When ScAlN2 [R-3m] (+2% biaxial strain in the (0001) plane) is calculated with r2SCAN meta-GGA, the elastic strain energy is 13.45 meV atom⁻¹ and the mean biaxial stress (tension positive) is 10.87 GPa.